First-principles data

We ran TPSS on MgHf3N (Pm-3m) and found that its unit cell volume (5 atoms) is 88.09 Å³ and its volume per atom is 17.62 Å³.

When Sr4Ru6O18F (I23, cubic) is calculated with r²SCAN, the unit cell volume (Z = 2) is 759.8 Å³ and the volume per atom is 13.10 Å³.

We ran r²SCAN on AgCuHgSnTe4 (I-4, tetragonal) and found that its unit cell volume is 512.8 Å³ and its number of atoms in the cell is 16.

When infinite-layer CaFeO2 (P4/mmm, tetragonal) is calculated with MACE-MPA-0 (machine-learned potential), the unit cell volume is 52.08 Å³ and the number of atoms in the cell is 4.

When C14H10Cl2N2 (P2_1/c, monoclinic) is calculated with r²SCAN+rVV10, the unit cell volume is 593.6 Å³, the number of atoms in the cell is 56 and the volume per atom is 10.60 Å³.

When Sr5La2Pd17 (P3m1) is calculated with r²SCAN, the unit cell volume (Z = 1) is 472.8 Å³.

We ran r²SCAN on Hf3C2O (C2/m, monoclinic) and found that its unit cell volume (24 atoms) is 295.0 Å³.

We ran r²SCAN+rVV10 on FePtNi2 (Fm-3m, cubic) (remark: doubtful: a missing or small moment may come from starting with too little spin, or none) and found that its unit cell volume (16 atoms) is 186.0 Å³.